Calculated properties

Task: estimate the DFT-r2SCAN result for ordered Ba$_{0.5}$Sr$_{0.5}$Ge (space group Pmc2$_{1}$).
Answer: E_above_hull 30 meV per atom, cohesion energy 3.59 eV/atom, DOS at E$_{F}$ 0.24 per eV per atom, unenhanced Sommerfeld coefficient γ 1.14 mJ/(mol K²) and theoretical density 5.00 g/cm^3

Q: What does DFT-r2SCAN give for YbPt2 (space group Fd-3m)?
A: The E_above_hull is 0.0 meV per atom, the cohesion energy is 5.59 eV/atom, the DOS at E$_{F}$ is 1.18 per eV per atom, the unenhanced Sommerfeld coefficient γ is 8.34 mJ/(mol K²), the theoretical density is 16.93 g/cm^3 and the E$_{form}$ (SOC) is -1.127 eV/atom.

Task: estimate the DFT-r2SCAN result for InBiO$_{2}$ (space group R$\bar{3}$m).
Answer: E_above_hull 67 meV per atom, cohesion energy 3.95 eV/atom, DOS at E$_{F}$ 0.13 per eV per atom, unenhanced Sommerfeld coefficient γ 1.24 mJ/(mol K²), theoretical density 8.80 g/cm^3 and E$_{form}$ (SOC) -1.320 eV/atom

Q: What does DFT-r2SCAN give for Cu$_{2}$MgP$_{2}$ (space group P$\bar{3}$m1)?
A: The E_above_hull is 95 meV per atom, the cohesion energy is 3.52 eV/atom, the DOS at E$_{F}$ is 0.46 per eV per atom, the unenhanced Sommerfeld coefficient γ is 5.45 mJ/(mol K²) and the theoretical density is 4.53 g/cm^3.

Task: estimate the r2SCAN+rVV10 result for ordered In$_{2.5}$Ga$_{0.5}$Bi (space group Pbam).
Answer: E_above_hull 89 meV per atom, cohesion energy 2.60 eV/atom, DOS at E$_{F}$ 0.47 per eV per atom, unenhanced Sommerfeld coefficient γ 4.40 mJ/(mol K²), theoretical density 8.28 g/cm^3 and E$_{form}$ (SOC) 0.071 eV/atom

Task: estimate the DFT-r2SCAN result for Ga$_{9}$Pd$_{4}$Sc$_{11}$ (space group Cmmm).
Answer: E_above_hull 7 meV per atom, cohesion energy 4.36 eV/atom, DOS at E$_{F}$ 0.48 per eV per atom, unenhanced Sommerfeld coefficient γ 27.1 mJ/(mol K²) and theoretical density 5.82 g/cm^3

Q: What does DFT-r2SCAN give for NiTaGe (space group Pnma)?
A: The E_above_hull is 0.0 meV per atom, the cohesion energy is 5.95 eV/atom, the DOS at E$_{F}$ is 0.45 per eV per atom, the unenhanced Sommerfeld coefficient γ is 3.18 mJ/(mol K²), the theoretical density is 12.37 g/cm^3 and the E$_{form}$ (SOC) is -0.449 eV/atom.

Q: What does DFT-r2SCAN give for ScCu4Ag (space group F-43m)?
A: The E_above_hull is 0.0 meV per atom, the cohesion energy is 3.95 eV/atom, the DOS at E$_{F}$ is 0.59 per eV per atom, the unenhanced Sommerfeld coefficient γ is 8.34 mJ/(mol K²) and the theoretical density is 8.13 g/cm^3.

Task: estimate the DFT-r2SCAN result for Ga$_{5}$MoSc$_{2}$ (space group I4mm).
Answer: E_above_hull 88 meV per atom, cohesion energy 3.91 eV/atom, DOS at E$_{F}$ 0.43 per eV per atom, unenhanced Sommerfeld coefficient γ 8.08 mJ/(mol K²) and theoretical density 6.68 g/cm^3

Q: What does DFT-r2SCAN give for FeLa$_{2}$ (space group Pnma)?
A: The E_above_hull is 205 meV per atom, the cohesion energy is 3.97 eV/atom, the DOS at E$_{F}$ is 0.83 per eV per atom, the unenhanced Sommerfeld coefficient γ is 5.85 mJ/(mol K²) and the theoretical density is 6.55 g/cm^3.

Q: What does r2SCAN+rVV10 give for RhLiKCl$_{6}$ (space group P312)?
A: The E_above_hull is 72 meV per atom, the cohesion energy is 3.17 eV/atom, the DOS at E$_{F}$ is 0.37 per eV per atom, the unenhanced Sommerfeld coefficient γ is 7.92 mJ/(mol K²) and the theoretical density is 2.60 g/cm^3.

Task: estimate the r2SCAN+rVV10 result for Ta$_{2}$CoS$_{5}$ (space group Cmcm).
Answer: E_above_hull 38 meV per atom, cohesion energy 5.66 eV/atom, DOS at E$_{F}$ 0.13 per eV per atom, unenhanced Sommerfeld coefficient γ 2.48 mJ/(mol K²), theoretical density 6.15 g/cm^3 and E$_{form}$ (SOC) -1.027 eV/atom